Computed values

Task: estimate the r2SCAN meta-GGA result for iridium-193 Mössbauer spectra of BiGa2IrO8 (Cmmm).
Answer: δIS (Ir, rel. to Ir metal) 0.05 mm/s

Q: What does r2SCAN meta-GGA give for the 193Ir Mössbauer spectrum of ScTiRhIr (F-43m)?
A: The δIS (Ir, rel. to Ir metal) is 1.77 mm/s and the quadrupole splitting ΔEQ of Ir is 0.00 mm/s.

Task: estimate the r2SCAN meta-GGA result for the 193Ir Mössbauer spectrum of Co3Ni3Ir (P63/m).
Answer: δIS (Ir, rel. to Ir metal) 1.02 mm/s

Q: What does r2SCAN meta-GGA give for iridium-193 Mössbauer spectra of Ir4Zn5 (I4/mmm)?
A: The δIS (Ir, rel. to Ir metal) is -0.68 mm/s.

Task: estimate the r2SCAN meta-GGA result for the 193Ir Mössbauer spectrum of Ba6IrCu2 (Pnnm).
Answer: δIS (Ir, rel. to Ir metal) 3.19 mm/s

Q: What does r2SCAN meta-GGA give for the 193Ir Mössbauer spectrum of MgIr2Ga (Fm-3m)?
A: The δIS (Ir, rel. to Ir metal) is -0.86 mm/s and the quadrupole splitting ΔEQ of Ir is 0.00 mm/s.

Q: What does r2SCAN meta-GGA give for iridium-193 Mössbauer spectra of Rh5Ir2Pt (I4/mmm)?
A: The δIS (Ir, rel. to Ir metal) is 0.57 mm/s.